CdO<sub>3</sub>Sr<sub>2</sub> (Immm, no. 71) / SCAN+rVV10 / cell volume V: 187.0 Å³ / number of atoms in the cell: 12 / volume per atom: 15.59 Å³
Mg<sub>2</sub>Pb<sub>3</sub> (R-3m, no. 166) / r2SCAN / cell volume V (hexagonal axes, Z = 3): 410.0 Å³
LaBi2Cu2O4Te2 (I4/mmm) / r2SCAN+rVV10 / cell volume V (Z = 2): 416.9 Å³ / volume per atom: 18.95 Å³
rock-salt lead monosulfide / LDA / cell volume V (8 atoms): 200.3 Å³